When the 237Np Mössbauer spectrum of CaN₄NpSr₂ in Fmm2 is calculated with r2SCAN, the isomer shift against NpAl2 (Np) is -43 mm/s. When the 237Np Mössbauer spectrum of C₄H₁₆ClN₈NpO₆ in C2/c is calculated with r²SCAN+rVV10, the isomer shift against NpAl2 (Np) is -20 mm/s. We ran r²SCAN+rVV10 on the 237Np Mössbauer spectrum of AgCuNpCl6 in P-31c and found that its isomer shift against NpAl2 (Np) is -2 mm/s.